{"formula": "CrNbS4 (chromium niobium sulfide)", "sg": "P2/m", "xc": "r2SCAN+rVV10", "mean Bader charge on chromium atoms [e]": 1.38, "mean Bader charge on niobium atoms [e]": 2.03, "mean Bader charge on sulfur atoms [e]": -0.85}
{"formula": "La2ZnSnBi3", "sg": "P-4m2", "xc": "r2SCAN+rVV10", "density of states at the Fermi level [per eV per atom]": 0.41}
{"formula": "BaPdAuGaSn", "sg": "P4/nmm", "xc": "r²SCAN", "plasma frequency ωp [eV]": 4.40, "root-mean-square Fermi velocity [×10⁵ m/s]": 7.09, "electrical resistivity times electron MFP [×10⁻¹⁶ Ω m²]": 18.9, "minimum plasma frequency [eV]": 2.19, "maximum plasma energy ħω_p [eV]": 5.17, "ρ × λ (best axis) [×10⁻¹⁶ Ω m²]": 14.1}
{"formula": "Sr2Ru2Ge2C", "sg": "C2/m", "xc": "r²SCAN", "abs. cross section per particle volume (small sphere in water, 400–700 nm) [μm²/μm³]": 16, "abs. cross section per particle volume (small sphere in water, 700–1350 nm) [μm²/μm³]": 7.5}
{"formula": "YFeCrO5 (yttrium iron chromium oxide)", "sg": "P2_1/c", "xc": "r2SCAN+U", "spin splitting between the valence band edges [eV]": 0.32, "onset of opposite-spin states above the bottom of the conduction band [eV]": 1.66}
{"formula": "Er-Cu-Al compound Er6Cu2Al", "sg": "Immm", "case": "(211) surface", "xc": "r²SCAN", "surface energy γ [J/m2]": 1.29}
{"formula": "Zn3Al2Zr3N8 (zinc aluminum zirconium nitride)", "sg": "Cm", "case": "P_N defect (site 5 of 6), 1 in 16", "xc": "r2SCAN+rVV10", "calculated largest energy gap near the Fermi level [eV]": 1.385, "calculated E_LUMO − E_HOMO [eV]": 1.385}
{"formula": "Hf2AuAl3", "sg": "Fmmm", "xc": "r²SCAN", "ε″ (interband, 3 eV)": 18, "ε″ (interband, 5 eV)": 11}